Task: estimate the r²SCAN result for Zr3VB8 (P6/mmm).
Answer: ΔE_f -0.96 eV/atom

Q: What does r2SCAN+D3(BJ)-ATM give for Na2Hf2O5 (C2/m) (remark: doubtful: it includes the strain energy of another functional's geometry)?
A: The ΔE_f is -2.99 eV/atom.

Task: estimate the r²SCAN result for perovskite MgGeO3 (Pnma).
Answer: ΔE_f -2.25 eV/atom
In the lab, MgGeO3 (phase not stated) shows a formation enthalpy of -1208.3 kJ/mol (298 K).

Task: estimate the optB88-vdW result for YCuSnSe3 (Ama2) (remark: doubtful: it includes the strain energy of another functional's geometry).
Answer: ΔE_f -1.00 eV/atom

Task: estimate the r²SCAN result for Sr2Pb2Cu2RuO8Cl (P4/mmm).
Answer: ΔE_f -1.64 eV/atom

Q: What does optB86b-vdW give for NbW3Mo6 (Amm2) (remark: doubtful: it includes the strain energy of another functional's geometry)?
A: The ΔE_f is -0.05 eV/atom.

Task: estimate the r2SCAN+rVV10 result for AgSn3Se6 (R3).
Answer: ΔE_f -0.31 eV/atom

Q: What does HSE06+D3(BJ) give for C9H14I6N2O4 (P2_1) (remark: doubtful: it includes the strain energy of another functional's geometry)?
A: The ΔE_f is -0.34 eV/atom.

Q: What does r²SCAN give for SrLa4N5 (Immm)?
A: The ΔE_f is -1.30 eV/atom.

Q: What does HSE06 give for Rh2In3 (P-3m1)?
A: The ΔE_f is -0.54 eV/atom.

Task: estimate the r2SCAN+rVV10 result for NaLiGeBr4 (Imma).
Answer: ΔE_f -1.22 eV/atom

Task: estimate the r²SCAN result for PaNi2Al3 (P6/mmm).
Answer: ΔE_f -0.60 eV/atom

Q: What does HSE06 give for K2TeCl4 (I4/mmm) (remark: doubtful: it includes the strain energy of another functional's geometry)?
A: The ΔE_f is -1.40 eV/atom.

Q: What does r²SCAN give for GaSnGe2 (I-42d)?
A: The ΔE_f is 0.09 eV/atom.

Task: estimate the r2SCAN+U+rVV10 result for O1-CoO2 (P-3m1).
Answer: ΔE_f -0.81 eV/atom

Task: estimate the r2SCAN+rVV10 result for BiScSnO5 (I4/mmm).
Answer: ΔE_f -2.20 eV/atom

Q: What does PBEsol give for Pb5S2Se2Te (R3m)?
A: The ΔE_f is -0.50 eV/atom.

Q: What does r²SCAN give for Ba2Fe2N3 (Cmce)?
A: The ΔE_f is -0.57 eV/atom.

Q: What does r²SCAN give for HfZrSi2O8 (Cm)?
A: The ΔE_f is -3.28 eV/atom.

Task: estimate the PET-OMat-S (machine-learned potential) result for La2Ir2Cu (Immm).
Answer: ΔE_f -0.59 eV/atom

Q: What does r²SCAN give for Ba2MgAg3Al4 (P-4m2)?
A: The ΔE_f is -0.18 eV/atom.

Task: estimate the r2SCAN+D4 result for chalcanthite (CuSO4·5H2O).
Answer: ΔE_f -1.13 eV/atom
In the lab, CuSO4·5H2O (P-1) shows a formation enthalpy of -2279.7 kJ/mol for CuSO4(H2O)5 (chalcanthite, 298 K).

Q: What does mBEEF give for Al3BNP3 (Cm) (remark: doubtful: it includes the strain energy of another functional's geometry)?
A: The ΔE_f is -0.52 eV/atom.

Q: What does r²SCAN give for CdBe2Se3 (Cc)?
A: The ΔE_f is -0.83 eV/atom.

Q: What does PET-OMAD-S (machine-learned potential) give for HgSbAs (R3m)?
A: The ΔE_f is 0.06 eV/atom.

Q: What does r2SCAN+U give for post-perovskite Fe2O3?
A: The ΔE_f is -1.53 eV/atom.
When Fe2O3 (hematite, R-3c) is measured, the formation enthalpy is -196.5 kcal/mol (298 K).

Q: What does r²SCAN give for MnCo5Ge3 (P6_3/mcm)?
A: The ΔE_f is -0.02 eV/atom.

Task: estimate the r²SCAN result for Co6GaB2 (Immm).
Answer: ΔE_f -0.09 eV/atom

Q: What does r2SCAN+rVV10 give for CsLi2I2Cl (Cmcm)?
A: The ΔE_f is -1.74 eV/atom.

Q: What does r²SCAN give for hexagonal CrSi2?
A: The ΔE_f is -0.25 eV/atom.
When CrSi2 (P6222) is measured, the formation enthalpy is -80 kJ/mol (298 K).

Q: What does r2SCAN+rVV10 give for CeYC2Br2 (Cm)?
A: The ΔE_f is -1.27 eV/atom.

Q: What does SOGGA give for ScV3Ir12 (Im-3m)?
A: The ΔE_f is -0.53 eV/atom.